compound & space group & method & ordinary refractive index & refractive index n$_{c}$ (E ∥ c) \\
\hline
W$_{2}$MoSe$_{2}$S$_{4}$ & P$\bar{6}$m2, #187 & r²SCAN and r²SCAN+rVV10 & 3.715 & 2.259 \\